Simulation summary

We ran PBEsol+D3(BJ) on Sr₂SeTe (space group R3m) and found that its unit cell volume (hexagonal axes) is 519.4 Å³, its number of atoms in the cell is 12 and its volume per atom is 43.28 Å³.

When Co₈O₉ (space group P-31m) is calculated with r2SCAN+U, the unit cell volume (17 atoms) is 168.5 Å³ and the volume per atom is 9.910 Å³.

When Co₃AsP (space group P2₁/m) is calculated with r2SCAN+rVV10, the unit cell volume is 954.4 Å³, the number of formula units Z is 16 and the volume per atom is 11.93 Å³.

We ran DFT (r2SCAN) on MgRhSi (space group Pnma) and found that its unit cell volume is 183.7 Å³ and its number of atoms in the cell is 12.

We ran DFT (r2SCAN) on Zr₂PtNi (space group P2₁/m) and found that its unit cell volume is 143.4 Å³ and its number of atoms in the cell is 8.

We ran DFT (r2SCAN) on Cu₂C₃N₃H₃I₂ (space group Cmc2₁) and found that its unit cell volume (Z = 4) is 832.5 Å³.

When LiPbTiH₆ (space group I-4m2) is calculated with PET-OMat-S (machine-learned potential), the unit cell volume is 209.9 Å³, the number of atoms in the cell is 18 and the volume per atom is 11.66 Å³.

We ran r2SCAN+rVV10 on AgCu9Be5Si5Te20 (space group I-4) and found that its unit cell volume (80 atoms) is 2002 Å³.

When GeF₃ (space group Fm-3m) is calculated with DFT (r2SCAN), the unit cell volume is 522.2 Å³ and the number of formula units Z is 8.

We ran DFT (r2SCAN) on PbGe (space group R3m) and found that its unit cell volume (hexagonal axes) is 961.9 Å³ and its number of atoms in the cell is 30.

We ran DFT (r2SCAN) on Y₃S₄ (space group Cmmm) and found that its unit cell volume is 336.6 Å³, its number of formula units Z is 2 and its volume per atom is 24.04 Å³.

When Zn2CdO3 (space group Cmc21) is calculated with r2SCAN+rVV10, the unit cell volume is 311.2 Å³ and the number of atoms in the cell is 24.